Calculated properties

Within r2SCAN+rVV10, the LiBr(100)/AgScSe2(10-12) interface is found to have a work of separation of 0.480 J/m², a shortest interfacial contact distance of 2.65 Å and an interfacial dipole energy of -0.223 eV.

Within r2SCAN meta-GGA, Am(CN2)Cl (#11) is found to have an effective mass of holes at 2° to the a-axis of 1.0 m0, a b-axis hole mass mh,b of 2.5 m0 and a mh at 2° to the (001) plane normal of 29 m0.

anti-CdI2-type CW2 was studied in HSE06 hybrid DFT, where its bulk elastic modulus equals 347 GPa.

Within r2SCAN meta-GGA, a (110)-oriented Pd2MnSn surface (#225) is found to have a surface energy σ of 1.1 J/m².

Mo2Au (#139) (under 15 GPa pressure) was studied in GGA-PBEsol, where its cell volume per atom equals 15 Å³/atom.

Cd2PuO5 (#63) was studied in r2SCAN+U, where its magnetic moment equals 0.0 μB per atom.

N on the Te site in AgCuZnSnTe4 (#82) (at the chemical potential limit most favorable to the defect) was studied in r2SCAN+rVV10 with HSE06 band edges, where its ΔHf (EF = E_VBM + Eg/2) equals 3.30 eV.

Hg on the Ga site (13-fold site) in VCo2Ga3 (#123) (substitution level 1/12) was studied in r2SCAN meta-GGA, where its lattice parameter a equals 2.797 Å, its cell parameter along the c axis equals 9.629 Å, its average nearest-neighbor distance at the 13-coordinate dopant site equals 2.762 Å and its lattice volume change on a per-atom basis equals 2.255 %.